HLuO₂ (space group Pmn2₁, no. 31); r2SCAN meta-GGA; cell volume: 86.96 Å³; number of formula units Z: 2
KSb (space group P2₁/c, no. 14); r2SCAN meta-GGA; cell volume (Z = 8): 617.3 Å³
Na₄InRh₃O₈ (space group R-3m, no. 166); r2SCAN meta-GGA; cell volume (hexagonal axes): 534.2 Å³; number of formula units Z: 3
HfNbGe (space group Pnma, no. 62); r2SCAN meta-GGA; cell volume: 218.4 Å³; number of formula units Z: 4
Ca₃In (space group Fm-3m, no. 225); DFT (PBEsol); cell volume (Z = 4): 498.5 Å³
Cd₈S₇Se (space group P3m1, no. 156); SevenNet-l3i5 (machine-learned potential); cell volume: 426.4 Å³; number of formula units Z: 1
Ag₃PO₄ (silver phosphate) (space group I-42m, no. 121); SCAN+rVV10; cell volume: 223.9 Å³; number of atoms in the cell: 16
Ge₃Se₂Te (space group P3m1, no. 156); r2SCAN+rVV10; cell volume: 145.4 Å³; number of atoms in the cell: 6; volume per atom: 24.24 Å³
Cs₂RbVO₄ (space group P2₁/m, no. 11); r2SCAN meta-GGA; cell volume (16 atoms): 365.4 Å³; volume per atom: 22.84 Å³
Cu5ScO4 (space group P21/c); r2SCAN meta-GGA; cell volume (Z = 8): 977.6 Å³
Rb₂SrSnTe₄ (space group I-42m, no. 121); DFT (PBEsol); cell volume (Z = 2): 597.8 Å³; volume per atom: 37.36 Å³
RbLiCuP (space group P21/m); DFT (PBEsol); cell volume: 187.3 Å³; number of formula units Z: 2
Ba2Au4Ge3Sb (space group P-4m2); r2SCAN meta-GGA; cell volume: 238.1 Å³; number of atoms in the cell: 10
ScNiC₂ (space group P4/nmm, no. 129); MACE-MPA-0 (machine-learned potential); cell volume (Z = 2): 83.24 Å³
GaAlAsSb (space group Pmm2, no. 25); PET-OMAD-S (machine-learned potential); cell volume: 103.0 Å³; number of atoms in the cell: 4
Mg₃CdS₄ (space group Cmmm, no. 65); PBEsol+D3; cell volume: 283.7 Å³; number of formula units Z: 2; volume per atom: 17.73 Å³
YZn₃Ru₂ (space group Cmmm, no. 65); DFT (PBEsol); cell volume: 193.3 Å³; number of atoms in the cell: 12
MnZnSi (space group I4/mmm, no. 139); HSE12s (remark: doubtful); cell volume: 211.5 Å³; number of atoms in the cell: 12
Ga₂Se₂Te (space group R-3m, no. 166); PBE+D3; cell volume (hexagonal axes, 15 atoms): 363.8 Å³
In₆P₄SbAs (space group C222, no. 21); HSE06 hybrid DFT; cell volume: 660.0 Å³; number of atoms in the cell: 24
TiMo₂TaSi₄ (space group Pmm2, no. 25); r2SCAN meta-GGA; cell volume (Z = 1): 118.9 Å³; volume per atom: 14.87 Å³
CsCu₂Se₃ (space group Cmcm, no. 63); r2SCAN+rVV10; cell volume: 623.0 Å³; number of atoms in the cell: 24; volume per atom: 25.96 Å³
Rb₂TlMgF₅ (space group Immm, no. 71); r2SCAN meta-GGA; cell volume: 318.6 Å³; number of formula units Z: 2; volume per atom: 17.70 Å³
IrPtAg2Al4 (space group P4mm); SevenNet-l3i5 (machine-learned potential); cell volume (8 atoms): 124.4 Å³